First-principles data

compound  space group  system  experiment  theory  theoretical band gap [eV]
Sn3Pt2IrRu3Ti3  Imm2, #44  +0.75% strain applied along the [100] axis  -  r²SCAN+D3(BJ)-ATM  0.0
MgBa2B2S6(100) surface  C2/m, #12  t_film = 14.9 Å  -  MGGAC  2.4
SrSO4  Cmcm, #63  -  -  HSE06  7.7
SnGd4Se3  I4/mmm, #139  -  -  HSE06  0.0
Al2Bi2Cs2O7  P-3m1, #164  -  -  HSE06  4.7
Co3MnHf2  R-3m, #166  under biaxial strain of -1.5% in the (0001) plane, other dimensions fixed  -  r²SCAN  0.0
OsRb2O5  Pnma, #62  -  -  HSE06  3.1
ordered Ta2.5Nb0.5Ru  I4/mmm, #139  -  -  LDA  0.0
Hf12Re3Ir49  I4/mmm  -  -  HSE06  0.0
Sn2ZrCaO7  C2, #5  constrained to the CaZrTi2O7 lattice  -  HSE06  4.8
CoSi  Pnma  -  -  HSE06  0.0
K3LaP2O8  P21/m, #11  -  -  r²SCAN  5.3
PtNi3Si4  P21/m  -  -  r²SCAN-L  0.0
WGa8O12Se2  Pm, #6  -  -  HSE06+D3  2.0
AlRuZr6C4  P-6m2, #187  -  -  SCAN+rVV10  0.0
Be2ZnSe3  Cc, #9  -  -  HSE06  3.5
HgCd4Se5  R3m  -  -  r²SCAN+rVV10  0.5
Mn2CoSr8N8  C2/m, #12  -  -  r²SCAN  0.0
Ta4MgC2As  P-6m2  -  -  WC  0.0
ZnRu4P2  Pnma, #62  -  -  HSE06  0.0
Al7Co5  Amm2, #38  -  -  HISS  0.0
PtS2  R-3m, #166  -1.2% (0001) biaxial strain  unstrained PtS2 (P-3m1): band gap 0.95 eV (layer-type structure)  evGW0@r²SCAN  1.4
Pu2GaBa3O9  P-3m1, #164  -  -  HSE06  1.4
CrPd3  Pm-3m  on the lattice of CrRh3  -  LDA  0.0
Sn2Mg2Ba(100) surface  P4/nmm, #129  t_film = 4.9 Å  -  r²SCAN+rVV10  0.0
ZnMg2O3  I4/mmm, #139  +1.6% strain along the [001] axis, no transverse cell relaxation  -  PBEsol  2.2
C8H5F  P21, #4  -  -  HSE06  4.5
Zr3S2Se2Te2  P-3m1, #164  P-3m1 chemical order, 0% hetero-pairs  -  r²SCAN+D3(BJ)  0.0
ZnAgMg  Immm, #71  -  -  r²SCAN  0.0
Sc4La2Ge3O2  I4/mmm, #139  -  -  r²SCAN  0.0
Zr10In3Bi3  P-62m  -  -  r²SCAN  0.0
C10H16N2Se2  P-1, #2  1 GPa  -  DD-RSH-CAM  4.7